First-principles data

We ran DFT (r2SCAN) on the (10-3) facet of Ga4ZrTm (C2/m) and found that its adsorption energy of whole N2 in r2SCAN is -0.83 eV. When the (10-14) facet of PaYC2 (R-3m) is calculated with DFT (r2SCAN), the adsorption energy of whole N2 in r2SCAN is -0.33 eV.